Within DFT-PBEsol, La2CuGaAl6 (P4mm) (remark: doubtful) is found to have a DOS near EF (about ±0.2 eV) of 0.388 states/eV per atom.
Within DFT-r2SCAN, the 99Ru Mössbauer spectrum of La2Ni3RuSn4 (P-4m2) is found to have a Ru IS vs. Ru metal of -0.48 mm/s, a ruthenium nuclear quadrupole coupling e²Qq of -0.27 mm/s, an electric field gradient Vzz at Ru of -3.53 ×10²¹ V/m² and a η of the EFG at Ru of 0.00.
Within r2SCAN+rVV10, AuSn4Te2Se (P2/m) is found to have a formation energy from the elements of -0.24 eV/atom.
The point defect Mg_Cu in chalcopyrite AlCuSe2 was studied in r2SCAN with HSE06 band edges (remark: further charges may be stable), where its E(+/0) - E_VBM equals 2.25 eV and its E_CBM - E(+/0) equals 0.03 eV.